According to r2SCAN meta-GGA, ScGaB2N4 (Cmmm) has a cell volume V (16 atoms) of 135.1 Å³.

According to DFT (PBE), SrLaCu2O4 (I4/mmm) has a cell volume V (16 atoms) of 217.6 Å³.

According to DFT (PBE), zinc-blende CdSe (F-43m) has a cell volume V of 236.8 Å³ and a number of atoms in the cell of 8.

According to PET-OMat-S (machine-learned potential), W2CoB2 (Immm) has a cell volume V of 103.3 Å³, a number of formula units Z of 2 and a volume per atom of 10.33 Å³.